| Crystal | Symmetry | Method | Result | measured |
|---|---|---|---|---|
| CsK2TiF6 | P21/c | r2SCAN+U shifted to the HSE06 gap | static refractive index n(0) 1.45; ion-clamped dielectric constant 2.11; n at 589 nm 1.46; zero-frequency electronic birefringence Δn(0) 0.009; optical anisotropy Δn (589 nm) 0.009; constringence 77 | - |
| tilasite (CaMg(AsO<sub>4</sub>)F) | - | r2SCAN shifted to the HSE06 gap | static refractive index n(0) 1.67; ion-clamped dielectric constant 2.78; n at 589 nm 1.68; zero-frequency electronic birefringence Δn(0) 0.032; optical anisotropy Δn (589 nm) 0.034; constringence 63 | refractive index 1.66 (tilasite, single crystal, at 589 nm, single listed index) |
| C<sub>5</sub>H<sub>5</sub>CuIN<sub>3</sub>O<sub>2</sub> | #14 | r2SCAN+rVV10 shifted to the HSE06 gap | static refractive index n(0) 2.04; ion-clamped dielectric constant 4.17; n at 589 nm 2.18; zero-frequency electronic birefringence Δn(0) 0.401; optical anisotropy Δn (589 nm) 0.608; threshold energy for direct absorption of 1 per micrometer 1.63 eV | - |
| Cs<sub>3</sub>CeAc<sub>3</sub>S<sub>8</sub> | #166 | r2SCAN+rVV10 shifted to the HSE06 gap | static refractive index n(0) 2.05; ion-clamped dielectric constant 4.22; n at 589 nm 2.17; zero-frequency electronic birefringence Δn(0) 0.125; optical anisotropy Δn (589 nm) 0.178; threshold energy for direct absorption of 1 per micrometer 2.75 eV | - |